Simulation summary

When Y₃Zr₃NiTe₂ [P6̄2m, No. 189] is calculated with r²SCAN, the mean net atomic charge of Y from Bader analysis is 1.40 e, the mean net atomic charge of Zr from Bader analysis is 0.52 e, the mean net atomic charge of Ni from Bader analysis is -2.31 e and the mean net atomic charge of Te from Bader analysis is -1.73 e.

When a Ba-for-Ac substitution in AcZnPO [R3̄m, No. 166] (substituted fraction x = 1/8) is calculated with r²SCAN, the lattice parameter a is 4.116 angstrom, the unit-cell parameter c is 32.99 angstrom, the avg. dopant–NN distance (4 neighbors) is 2.642 angstrom and the per-atom volume change ΔV/V_0 is 1.243 %.

When Y₂Au₂Sn₃ [Cmcm, No. 63] is calculated with r²SCAN, the ε″ (interband, 3 eV) is 13 and the ε″ (interband, 5 eV) is 7.6.

When NiAs-type PtBi is calculated with r²SCAN, the bulk modulus is 119 GPa.

We ran r²SCAN with HSE06's shift on amorphous TiO₂-doped SiO₂ (7 mol% TiO₂) (remark: a learned potential made the glass) and found that its refractive index at a wavelength of 633 nm is 1.479.

We ran a device simulation on DFT inputs on CaGeO₃ wollastonite (wavelength: 193, thickness: 2000, diameter: 50, bias: 3, gap: HSE06, bands: semilocal, electron mobility: 32) (remark: with an input set by hand) and found that its electron drift mobility in the photodiode is 32.0 cm²/(V s).

We ran r²SCAN on Sr3RuN3 [P63/m] and found that its bulk resistivity times mean free path along the axis where the product is largest is 328 ×10⁻¹⁶ Ω m².

When Sr₄AlTaO₈ [Cmmm, No. 65] is calculated with HSE06, the calculated minimum vertical gap between the valence and conduction bands is 5.13 eV, the calculated E_g^SOC is 4.95 eV and the calculated E_g^dir (with SOC) is 5.09 eV.